Calculations on Ag4PbSiS6 (Cm, monoclinic) with MN15 (remark: doubtful: it includes the strain energy of another functional's geometry) yield a ΔE_mix vs. Cmc21 Ag2PbS3 and Cmc21 Ag2SiS3 of 1.934 meV atom⁻¹.